Calculated properties

Within DFT (r2SCAN), ordered La2In0.5Al0.5 in C2/m is found to have an Al quadrupolar coupling constant CQ (absolute value) of 7.13 MHz and a highest ν_NQR(Al) of 2.10 MHz.
Within r2SCAN+rVV10, LiHCl2 in Cm is found to have a H quadrupolar coupling constant CQ (absolute value) of 0.131 MHz and a highest ν_NQR(H) of 0.099 MHz.
VCoNi2 in P4/mmm was studied in DFT (r2SCAN), where its Co quadrupolar coupling constant CQ (absolute value) equals 15.2 MHz, its highest ν_NQR(Co) equals 3.26 MHz, its Vzz(Ni) equals -2.57 ×10²¹ V/m², its EFG asymmetry parameter η at the Ni site equals 0.40, its Ni quadrupolar coupling constant CQ (absolute value) equals 10.1 MHz and its highest ν_NQR(Ni) equals 5.17 MHz.
SrScNpO6 in P-31c was studied in DFT (r2SCAN), where its Sc quadrupolar coupling constant CQ (absolute value) equals 10.4 MHz, its highest ν_NQR(Sc) equals 2.23 MHz, its Vzz(Np) equals 28.0 ×10²¹ V/m², its EFG asymmetry parameter η at the Np site equals 0.00, its Vzz(O) equals 2.88 ×10²¹ V/m² and its EFG asymmetry parameter η at the O site equals 0.12.
Within DFT (r2SCAN), SrAu10Ga2 in Fmmm is found to have a Ga quadrupolar coupling constant CQ (absolute value) of 9.12 MHz and a highest ν_NQR(Ga) of 4.65 MHz.
Within r2SCAN+rVV10, RbKPtSe2 in Imm2 is found to have a K quadrupolar coupling constant CQ (absolute value) of 1.76 MHz, a highest ν_NQR(K) of 1.02 MHz, a Vzz(Se) of -23.3 ×10²¹ V/m² and an EFG asymmetry parameter η at the Se site of 0.43.
Within DFT (r2SCAN), Ca6MnN5 in P63/mcm is found to have a Mn quadrupolar coupling constant CQ (absolute value) of 10.9 MHz and a highest ν_NQR(Mn) of 3.26 MHz.
GaAl2(PO4)3 in C2 was studied in DFT (r2SCAN), where its Al quadrupolar coupling constant CQ (absolute value) equals 4.03 MHz and its highest ν_NQR(Al) equals 1.17 MHz.
Within DFT (r2SCAN), BaCaLa2Pt in P4/mmm is found to have a Ca quadrupolar coupling constant CQ (absolute value) of 6.25 MHz, a highest ν_NQR(Ca) of 1.34 MHz, a Vzz(La) of -11.2 ×10²¹ V/m², a La quadrupolar coupling constant CQ (absolute value) of 55.6 MHz and a highest ν_NQR(La) of 11.8 MHz.
ZrNbCo2 in P21/m was studied in DFT (r2SCAN), where its Nb quadrupolar coupling constant CQ (absolute value) equals 26.0 MHz and its highest ν_NQR(Nb) equals 4.25 MHz.
UTaB4 in P6/mmm was studied in DFT (r2SCAN), where its B quadrupolar coupling constant CQ (absolute value) equals 0.101 MHz and its highest ν_NQR(B) equals 0.051 MHz.
Ca2Au2Ga in Immm was studied in DFT (r2SCAN), where its Ga quadrupolar coupling constant CQ (absolute value) equals 7.62 MHz and its highest ν_NQR(Ga) equals 4.23 MHz.